Computed values

1. SnBi$_{8}$Y$_{7}$Ca$_{8}$Se$_{32}$ (C2/m): HSEsol volume of the conventional unit cell 3136 Å³, number of atoms in the cell 112, volume per atom 28.00 Å³
2. CaMn4S8 (R-3m): r2SCAN volume of the conventional unit cell (hexagonal axes, 39 atoms) 832.3 Å³
3. monoclinic nickel tungsten oxide: HSE06 volume of the conventional unit cell 128.8 Å³, number of formula units Z 2
4. In$_{2}$Mg$_{2}$Te$_{2}$Se$_{3}$ (P$\bar{3}$m1): r2SCAN+rVV10 volume of the conventional unit cell (Z = 1) 254.5 Å³